Computed values

Task: estimate the r2SCAN+rVV10 shifted to the HSE06 gap result for Hf2SeS3 (P-3m1).
Answer: calculated blueshift of the absorption onset from the bandgap 0.26 eV, photon energy at which the direct absorption coefficient reaches 10 μm⁻¹ 2.59 eV, optical absorption coefficient for vertical transitions at a wavelength of 589 nm 1.4 per μm and ideal PCE at 0.5 μm absorber thickness (direct transitions only) 20.1 %

Q: What does r2SCAN shifted to the HSE06 gap give for chalcopyrite InGaP₂?
A: The calculated blueshift of the absorption onset from the bandgap is 0.05 eV, the photon energy at which the direct absorption coefficient reaches 10 μm⁻¹ is 3.05 eV, the optical absorption coefficient for vertical transitions at a wavelength of 589 nm is 1.8 per μm and the ideal PCE at 0.5 μm absorber thickness (direct transitions only) is 21.2 %.